{"formula": "C16H4N4Cl4", "sg": "P-1", "xc": "r2SCAN+rVV10", "hole mass (at 24° from [011]) [m_e]": 0.56, "hole mass (at 4° from [01−1]) [m_e]": 4.4}
{"formula": "CrCu3", "sg": "I4/mmm", "xc": "PBEsol", "volume [Å³/atom]": 12.0}
{"formula": "MgMnCu4", "sg": "F-43m", "xc": "r2SCAN + SOC", "orbital moments (spins along a, Mn) [μB]": 0.003, "orbital moments (spins along a, Cu) [μB]": 0.003}
{"formula": "Ni4Pd13Sn3", "sg": "P4/mmm", "xc": "PBEsol", "computed band gap [eV]": 0.00}